Computed values

| crystal | symmetry | functional | result |
|---|---|---|---|
| ClH3Sn | Cmc21, No. 36 | HSE06+D3 | conventional cell volume (Z = 4) 379.3 Å³ |
| HgMg2Te4Zn | Pm, No. 6 | PBEsol | cell volume V 257.9 Å³; number of formula units Z 1 |
| HfMgZn | P4/nmm, No. 129 | r2SCAN | unit cell volume (6 atoms) 114.9 Å³ |
| CuAlTe2 | Pna21 | r2SCAN | cell volume V 438.6 Å³; number of atoms in the cell 16 |
| Al8AsN4P3 | Cm, No. 8 | HSE06 | volume of the unit cell (Z = 2) 472.0 Å³ |
| rhombohedral BaTiO3 | R3m | WC | cell volume V (hexagonal axes) 191.9 Å³; number of formula units Z 3 |
| InSe | C2/m, No. 12 | r2SCAN+rVV10 | unit cell volume (24 atoms) 699.8 Å³; volume per atom 29.16 Å³ |
| AgHSZn | R-3m, No. 166 | r2SCAN+D3(BJ)-ATM+SOC | unit cell volume (hexagonal axes, 24 atoms) 365.2 Å³ |
| BiSbSe2Te | Cm, No. 8 | vdW-DF3-opt1 | cell volume V (Z = 4) 585.0 Å³ |
| Ca15O32Ru | I4/mmm, No. 139 | r2SCAN | cell volume V 1149 Å³; number of formula units Z 2 |
| MnPt | Pmma, No. 51 | PBEsol | unit-cell volume 57.09 Å³; number of atoms in the cell 4; volume per atom 14.27 Å³ |
| CdO2Zn | P3m1, No. 156 | PBE | unit-cell volume 58.54 Å³; number of formula units Z 1 |
| Co5Si | Pmmn | r2SCAN | unit cell volume (12 atoms) 130.0 Å³ |
| Cl4I5SbSn3 | P-1, No. 2 | HSE06+D3 | volume of the conventional unit cell 949.3 Å³; number of atoms in the cell 26 |
| Hf2Pb | I4/mcm, No. 140 | r2SCAN | volume of the conventional unit cell (Z = 4) 276.2 Å³ |
| C8H6CrSe4 | P-1, No. 2 | r2SCAN+rVV10 | unit cell volume 603.9 Å³; number of formula units Z 2 |
| CHf3N3Ta | Pm-3m, No. 221 | PET-OMAD-S (machine-learned potential) | volume of the conventional unit cell (Z = 1) 90.57 Å³ |
| BaCu4O17P4Ti | P4212, No. 90 | r2SCAN+U | conventional cell volume 659.3 Å³; number of formula units Z 2 |
| CsRbS | F-43m, No. 216 | LDA | conventional cell volume 457.3 Å³; number of formula units Z 4 |
| BaLaO | P4/nmm, No. 129 | r2SCAN | unit-cell volume 234.2 Å³; number of atoms in the cell 6 |
| TiNb5C3 | R3 | PET-OMat-S (machine-learned potential) | cell volume V (hexagonal axes, Z = 3) 380.9 Å³ |
| CdPdRhZn | F-43m, No. 216 | PET-MAD-S 1.6 (machine-learned potential) | unit cell volume (Z = 4) 241.4 Å³ |
| Co5Ag6Au | P3m1 | PET-OMat-S (machine-learned potential) | volume of the conventional unit cell (12 atoms) 181.2 Å³ |
| cubic antiperovskite BrK3O | - | PBE | volume of the conventional unit cell 146.6 Å³; number of atoms in the cell 5; volume per atom 29.33 Å³ |